Calculations on Pd2NiTi in P4/mmm, No. 123 with GGA-PBEsol yield a unit cell volume (Z = 1) of 53.79 Å³.